Calculated properties

When C15 GdRh$_{2}$ (100) (a half-occupied layer of Gd termination above 2 Rh) is calculated with DFT-r2SCAN, the work function is 3.57 eV.
We ran DFT-r2SCAN on FeCoPd2 (P3m1) and found that its magnetic moment per atom is 1.35 μB/atom.
When Cs$_{2}$Li$_{2}$PuS$_{4}$ (C2/m) is calculated with DFT-HSE06, the calculated energy gap is 1.77 eV.
When AuCu3-type UTl$_{3}$ is calculated with DFT-r2SCAN, the magnetic moment per atom is 0.00 μB/atom.
We ran DFT-PBEsol on ordered Si$_{1.5}$Ge$_{1.5}$N$_{4}$ (R$\bar{3}$m) and found that its B$_{0}$ is 273 GPa.
We ran PET-MAD-S 1.6 (machine-learned potential) on Hf3Zr3Ge2N (P31m) (1 + 1 superlattice) and found that its V/N is 20.1 Å^3/atom.
We ran PET-OMat-S (machine-learned potential) on In4P2AsSb (R3m) and found that its lowest optical phonon frequency at Γ (imaginary shown as negative) is 30.41 cm^-1, its average lattice thermal conductivity at 300 K is 6.842 W/(m·K), its κ$_{ph}$(300 K) perpendicular to the c axis is 7.854 W/(m·K), its lattice thermal conductivity in the c direction at 300 K is 4.818 W/(m·K) and its mean κ$_{lat}$ of the monoisotopic crystal at T = 300 K is 6.857 W/(m·K).
We ran DFT-r2SCAN on BaRh$_{2}$Ge$_{4}$S$_{6}$ (Pbca) and found that its avg. Bader charge (Ba) is 1.51 e, its avg. Bader charge (Rh) is -0.06 e, its avg. Bader charge (Ge) is 0.92 e and its avg. Bader charge (S) is -0.85 e.
We ran DFT-r2SCAN on Mo$_{2}$Mn$_{3}$Fe (P6$_{3}$/mmc) and found that its d ln μ/d ln V of the magnetic moment μ is 2.51 and its hydrostatic bulk modulus is 161 GPa.
We ran r2SCAN + spin-orbit coupling on Zr$_{2}$CrFe$_{3}$ (P6$_{3}$/mmc) and found that its Cr orbital moment for magnetization along the c axis is -0.037 μB, its Zr orbital magnetic moment (spin quantization axis along a) is -0.004 μB and its Cr orbital magnetic moment (spin quantization axis along a) is -0.028 μB.
We ran DFT-r2SCAN on titanite-type CaAlTaO$_{5}$ and found that its Raman shift of the strongest line is 443 cm^-1, its percentage of the total Raman spectral area in the strongest line is 17, its differential Raman cross section per unit volume of the strongest line is 48 ×10⁻⁹ per cm per sr, its differential Raman cross section per unit volume summed over all lines is 280 ×10⁻⁹ per cm per sr and its average electronic permittivity ε$_{el}$ is 3.66.
When DyIrGe (Pnma) is calculated with DFT-r2SCAN, the B$_{0}$ is 148 GPa.
When R-3 ZnSnF6(01-12) on F-43m SiC(110) is calculated with r2SCAN+rVV10 with HSE06 band edges, the VBM of ZnSnF$_{6}$ relative to SiC is -5.05 eV and the CBM of ZnSnF$_{6}$ relative to SiC is -0.95 eV.
When In5PAs3Sb (R3m) is calculated with DFT-PBEsol, the lowest optical phonon frequency at Γ (imaginary shown as negative) is 27.02 cm^-1.
When Ca$_{2}$NH (dicalcium nitride hydride) (Fd$\bar{3}$m) is calculated with r2SCAN shifted to the HSE06 gap, the static refractive index n(0) is 2.17, the ε$_{∞}$ is 4.71, the RI at 589 nm is 2.31, the energy at which direct absorption first reaches 1 per micrometre is 2.96 eV, the calculated absorption onset relative to the band gap is 0.52 eV and the energy at which direct absorption first reaches 10 per micrometre is 3.53 eV.
We ran r2SCAN+rVV10 on Ba$_{4}$AsPBr$_{2}$ (P2/m) and found that its energy above hull (E$_{hull}$) is 1 meV atom⁻¹, its atomization energy per atom is 4.18 eV atom⁻¹ and its crystallographic density D$_{x}$ is 4.52 g/cm³.
We ran DFT-r2SCAN on Ba3PbMgUO9 (P4/nmm) and found that its magnetic moment per atom is 0.00 μB/atom.
When Na$_{2}$ZrSnSe$_{4}$ (P2/m) is calculated with r2SCAN+rVV10, the ω$_{p}$ is 0.72 eV, the √⟨v_F²⟩ is 2.40 ×10⁵ m/s, the resistivity–mean free path product (ρλ) is 251 ×10⁻¹⁶ Ω m², the ħω_p,min is 0.33 eV, the plasma frequency along the direction where it is highest is 0.86 eV and the product of resistivity and electron mean free path along the most favourable axis is 162 ×10⁻¹⁶ Ω m².
When FeCmO$_{3}$ (Pnma) is calculated with r2SCAN+U, the electron effective mass m* is 8.60 m_0.
When NbAg3 (P4/nmm) (-1.5% uniaxial strain along [001]) is calculated with PET-OMat-S (machine-learned potential), the strain energy per atom is 0.896 meV atom⁻¹ and the uniaxial stress (tension positive) is -0.975 GPa.
We ran DFT-r2SCAN on In$_{6}$N$_{5}$P (P31m) and found that its lowest optical phonon frequency at Γ (imaginary shown as negative) is 78.02 cm^-1.
We ran HSE06 + spin-orbit coupling on CuSnIrS$_{4}$ (Imma) and found that its ratio of electrical conductivity to relaxation time at 900 K without doping is 0.00058 ×10¹⁸ per Ω m s.
When LaMg2ZnP3 (P63/mmc) is calculated with DFT-r2SCAN, the averaged La self-IFC is 123 N/m, the averaged Mg self-IFC is 86 N/m, the averaged Zn self-IFC is 87 N/m and the averaged P self-IFC is 127 N/m.
We ran DFT-r2SCAN on ScZn$_{2}$ (11$\bar{2}$0) (P6$_{3}$/mmc) and found that its work function is 4.33 eV.